Formula; Symmetry; Functional; Result
Sc2FeRh5B2; P4/mbm, No. 127; r²SCAN; "interband ε_2 at 0.5 eV 34; interband ε_2 at 0.75 eV 31; interband ε_2 at 1 eV 33; interband ε_2 at 1.25 eV 29; interband ε_2 at 1.5 eV 28; interband ε_2 at 2 eV 25"
RhBiSb; P21/c, No. 14; r²SCAN; "interband ε_2 at 3 eV 21; interband ε_2 at 5 eV 7.6"